At the DFT (LDA) level, KInTe2 [I4/mcm] shows a mean electron mass of 0.25 electron masses.
According to rev-vdW-DF2, Ge2STe [R3m] has a volume of 23.8 Å³ per atom.